Compound	Symmetry	Case	Theory	Remark	Result
calcium indium arsenide Ca3In2As4	Pnnm, no. 58	V_Ca, Wyckoff position 4g (0.28, 0.2, 0)	r²SCAN+rVV10 with HSE06 band edges	-	(0/−1) level relative to the valence band maximum 0.01 eV; (0/−1) level's depth below the conduction band minimum 0.86 eV; (−1/−2) level relative to the valence band maximum 0.04 eV; (−1/−2) level's depth below the conduction band minimum 0.83 eV
RbTmO2	R-3m	interstitial O	r²SCAN with HSE06 band edges	4f levels left out	(+1/0) level relative to the valence band maximum 0.95 eV; (+1/0) level's depth below the conduction band minimum 4.21 eV; (0/−1) level relative to the valence band maximum 3.23 eV; (0/−1) level's depth below the conduction band minimum 1.92 eV; (−1/−2) level relative to the valence band maximum 3.25 eV; (−1/−2) level's depth below the conduction band minimum 1.91 eV
copper mercury oxide Cu2HgO4	I4_1/a, no. 88	V_Cu	r²SCAN with HSE06 band edges	further charges may be stable	(+1/−1) level relative to the valence band maximum 1.43 eV; (+1/−1) level's depth below the conduction band minimum 0.18 eV
Sr2TiO(PO4)2	Cc, no. 9	V_O, crystallographic site 4a located at 0.0, 0.21, 0.0	HSE06	further charges may be stable	(+2/+1) level relative to the valence band maximum 3.60 eV; (+2/+1) level's depth below the conduction band minimum 0.94 eV
corundum-type Mg4Ta2O9	P-3c1	W on Ta's site	HSE06	further charges may be stable	(+1/0) level relative to the valence band maximum 4.10 eV; (+1/0) level's depth below the conduction band minimum 1.94 eV; (0/−1) level relative to the valence band maximum 5.14 eV; (0/−1) level's depth below the conduction band minimum 0.90 eV; (−1/−2) level relative to the valence band maximum 5.46 eV; (−1/−2) level's depth below the conduction band minimum 0.59 eV
Sr6SeS5	C2/m, no. 12	V_S, Wyckoff position 4g (0, 0.33, 0)	DD-RSH-CAM	further charges may be stable	(+2/+1) level relative to the valence band maximum 2.19 eV; (+2/+1) level's depth below the conduction band minimum 1.96 eV; (+1/0) level relative to the valence band maximum 3.36 eV; (+1/0) level's depth below the conduction band minimum 0.79 eV
Cu2InBSe4	I-4, no. 82	Se_In	r²SCAN with HSE06 band edges	-	(+1/0) level relative to the valence band maximum 0.47 eV; (+1/0) level's depth below the conduction band minimum 1.24 eV; (0/−1) level relative to the valence band maximum 0.92 eV; (0/−1) level's depth below the conduction band minimum 0.80 eV; (−1/−2) level relative to the valence band maximum 1.35 eV; (−1/−2) level's depth below the conduction band minimum 0.37 eV
orthorhombic perovskite calcium zirconium sulfide	-	Nb_Zr	r²SCAN with HSE06 band edges	further charges may be stable	(+1/0) level relative to the valence band maximum 1.44 eV; (+1/0) level's depth below the conduction band minimum 0.59 eV; (−1/−2) level relative to the valence band maximum 2.02 eV; (−1/−2) level's depth below the conduction band minimum 0.01 eV